CaIn$_{2}$SiO$_{6}$ [Cc], at 8 GPa; r²SCAN; longest distance from O to its first shell of neighbours: 2.440 Å; change in volume: -6.838 %